Q: What does HSE06+D3 give for Ti2SnPtSe8 (C2/m)?
A: The unit-cell volume (Z = 2) is 556.3 Å³.